| compound | space group | method | result |
|---|---|---|---|
| hcp Cd | P63/mmc | DFT-PBEsol | unit cell volume (2 atoms) 42.01 Å³ |
| ordered CdSe0.75Te0.25 | #160 | PET-MAD-S 1.6 (machine-learned potential) | unit cell volume (hexagonal axes) 729.1 Å³; number of atoms in the cell 24 |
| Ca2Se3Sn | #164 | WC | unit cell volume (Z = 1) 156.1 Å³ |
| Tl3Pu2VSe6 | C2/m | r2SCAN+rVV10 | cell volume 659.0 Å³; number of atoms in the cell 24 |
| Pt2Te | P63/mmc | r2SCAN-L | unit-cell volume (6 atoms) 120.0 Å³ |
| GaLa3N | #74 | r2SCAN+rVV10 | cell volume V 513.0 Å³; number of formula units Z 4; volume per atom 25.65 Å³ |
| rock-salt ScP | Fm-3m | DFT-PBEsol | volume of the conventional unit cell (Z = 4) 145.0 Å³ |
| GeHg2Sb4Si | #82 | mBEEF | volume of the unit cell 486.5 Å³; number of formula units Z 2; volume per atom 30.41 Å³ |
| O2Sn | #20 | SevenNet-0 (machine-learned potential) | unit cell volume 569.1 Å³; number of atoms in the cell 24 |
| β-NbO5P | #62 | DFT-r2SCAN | volume of the conventional unit cell (Z = 4) 408.0 Å³ |
| F7RuZn | #65 | r2SCAN+rVV10 | unit cell volume 220.9 Å³; number of atoms in the cell 18 |
| Nb7Ni | #229 | DFT-PBEsol | volume of the conventional unit cell (Z = 2) 265.7 Å³ |
| hexagonal La2O2S | #164 | SevenNet-l3i5 (machine-learned potential) | unit-cell volume 99.76 Å³; number of atoms in the cell 5 |
| C4CrTi3 | #65 | MACE-MPA-0 (machine-learned potential) | unit cell volume (Z = 2) 153.1 Å³ |
| A15 IrNb3 | - | PET-OMAD-S (machine-learned potential) | conventional cell volume 133.8 Å³; number of atoms in the cell 8 |
| CdCu7 | #225 | SevenNet-0 (machine-learned potential) | volume of the conventional unit cell (Z = 4) 414.7 Å³ |